Simulation summary

- ZrAlFe2Ir2Ga2 (P-4m2): PBEsol+DMFT electronic specific-heat coefficient γ 10.496 mJ/(mol K²)
- Ga5 Pd1 Zr1 (P4/mmm): r2SCAN energy above the ground-state hull 47 meV/atom, cohesion energy 3.87 eV atom⁻¹, DOS at the Fermi level 0.35 per eV per atom, Sommerfeld constant without mass enhancement 5.88 mJ/(mol K²), mass density 7.50 g cm⁻³
- VNbAs2P2 (Cm): PBEsol+DMFT electronic specific-heat coefficient γ 1.368 mJ/(mol K²)
- Co2 Ni1 Sn2 (P-6m2): PBEsol+DMFT (remark: not the ground state) electronic specific-heat coefficient γ 40.895 mJ/(mol K²)
- As23 Cu44 Sr7 (Fm-3m): r2SCAN energy above the ground-state hull 7 meV/atom, cohesion energy 3.66 eV atom⁻¹, DOS at the Fermi level 0.34 per eV per atom, Sommerfeld constant without mass enhancement 59.2 mJ/(mol K²), mass density 7.37 g cm⁻³
- Hf2GaAl3 (R-3m): r2SCAN energy above the ground-state hull 8 meV/atom, cohesion energy 4.90 eV atom⁻¹, DOS at the Fermi level 0.23 per eV per atom, Sommerfeld constant without mass enhancement 3.30 mJ/(mol K²), mass density 8.32 g cm⁻³, energy of formation including the spin-orbit interaction -0.506 eV atom⁻¹
- LaMo2Si2C (P4/mmm): r2SCAN lowest optical phonon frequency at Γ (imaginary shown as negative) 125.7 cm⁻¹, mean coefficient of linear thermal expansion at T = 300 K 8.047 10⁻⁶/K, Grüneisen γ(300 K) 1.890, C_p at 300 K 132.24 J/(mol K), third-law entropy at 298.15 K 149.58 J/(mol K)
- Sc6FeCo5 (Immm): r2SCAN energy above the ground-state hull 48 meV/atom, cohesion energy 4.60 eV atom⁻¹, DOS at the Fermi level 0.32 per eV per atom, Sommerfeld constant without mass enhancement 9.0 mJ/(mol K²), mass density 5.48 g cm⁻³
- As2 Co1 La1 Ru1 (I-4m2): PBEsol+DMFT electronic specific-heat coefficient γ 6.170 mJ/(mol K²)
- Ca1 Ni4 O2 S6 (R-3m): PBEsol+DMFT electronic specific-heat coefficient γ 47.10 mJ/(mol K²)
- Bi4 O12 Ti3 (I-43d): r2SCAN+U, harmonic, at constant volume C_V at 298 K (harmonic, r²SCAN+U) 372 J/(mol K)
- Br3 Cu1 K2 (Pnma): r2SCAN+rVV10 C_V,m at 50 K 79.8 J/(mol K), C_V,m at 100 K 123.6 J/(mol K), C_V,m at 200 K 142.2 J/(mol K), C_V,m at 298 K 146.4 J/(mol K), C_V,m at 600 K 148.8 J/(mol K), C_V,m at 1000 K 149.4 J/(mol K)
- Ag2 Np3 S8 Tl1 (R3m): r2SCAN+rVV10 energy above the ground-state hull 97 meV/atom, cohesion energy 4.62 eV atom⁻¹, DOS at the Fermi level 0.22 per eV per atom, Sommerfeld constant without mass enhancement 7.3 mJ/(mol K²), mass density 6.65 g cm⁻³, energy of formation including the spin-orbit interaction -1.176 eV atom⁻¹
- Cs2Tl3OsO6 (C2/m): r2SCAN energy above the ground-state hull 44 meV/atom, cohesion energy 3.89 eV atom⁻¹, DOS at the Fermi level 0.24 per eV per atom, Sommerfeld constant without mass enhancement 6.7 mJ/(mol K²), mass density 7.87 g cm⁻³, energy of formation including the spin-orbit interaction -1.131 eV atom⁻¹
- Ba1 O6 Ru1 Ti1 (P-31m), external pressure of 1.5 GPa: PBEsol+DMFT electronic specific-heat coefficient γ 10.728 mJ/(mol K²)
- rock salt BaSe (Fm-3m): r2SCAN+rVV10 C_V,m at 50 K 27.0 J/(mol K), C_V,m at 100 K 42.0 J/(mol K), C_V,m at 200 K 47.6 J/(mol K), C_V,m at 298 K 48.8 J/(mol K), C_V,m at 600 K 49.6 J/(mol K), C_V,m at 1000 K 49.8 J/(mol K)
- Ag5 F1 Se2 (Cm): r2SCAN energy above the ground-state hull 56 meV/atom, cohesion energy 2.89 eV atom⁻¹, DOS at the Fermi level 0.17 per eV per atom, Sommerfeld constant without mass enhancement 3.28 mJ/(mol K²), mass density 7.89 g cm⁻³
- Ag2 Ca6 Sn7 (C2/m): r2SCAN energy above the ground-state hull 25 meV/atom, cohesion energy 3.35 eV atom⁻¹, DOS at the Fermi level 0.27 per eV per atom, Sommerfeld constant without mass enhancement 9.6 mJ/(mol K²), mass density 5.08 g cm⁻³, energy of formation including the spin-orbit interaction -0.613 eV atom⁻¹
- Ca2 Ge4 Pt1 Rh1 (Amm2): r2SCAN energy above the ground-state hull 80 meV/atom, cohesion energy 4.54 eV atom⁻¹, DOS at the Fermi level 0.35 per eV per atom, Sommerfeld constant without mass enhancement 6.64 mJ/(mol K²), mass density 7.23 g cm⁻³, energy of formation including the spin-orbit interaction -0.687 eV atom⁻¹
- Cu5 Ga1 La12 (Immm): r2SCAN energy above the ground-state hull 46 meV/atom, cohesion energy 3.99 eV atom⁻¹, DOS at the Fermi level 1.29 per eV per atom, Sommerfeld constant without mass enhancement 54.9 mJ/(mol K²), mass density 6.47 g cm⁻³
- Ga2 O2 Sc5 (Imma): r2SCAN, harmonic, at constant volume harmonic heat capacity C_V at 298 K (r2SCAN) 197.1 J/(mol K)
- CsAuBi2 (P2/m): r2SCAN+rVV10 energy above the ground-state hull 0.0 meV/atom, cohesion energy 2.73 eV atom⁻¹, DOS at the Fermi level 0.28 per eV per atom, Sommerfeld constant without mass enhancement 2.64 mJ/(mol K²), mass density 8.36 g cm⁻³, energy of formation including the spin-orbit interaction -0.302 eV atom⁻¹
- SrPtGe (P213): r2SCAN energy above the ground-state hull 0.0 meV/atom, cohesion energy 4.78 eV atom⁻¹, DOS at the Fermi level 0.18 per eV per atom, Sommerfeld constant without mass enhancement 1.29 mJ/(mol K²), mass density 8.11 g cm⁻³, energy of formation including the spin-orbit interaction -0.977 eV atom⁻¹
- C1 Ti4 (R-3m): PET-MAD, harmonic, on a structure that the potential relaxed and DFT didn't upper-to-lower edge frequency ratio of the lowest phonon band gap (machine-learning potential, 1 if no gap) 1.14, zero-point vibrational energy (ZPVE) from a machine-learning interatomic potential 55.6 meV/atom, vibrational entropy at 298 K by a learned potential 112.5 J/(mol K)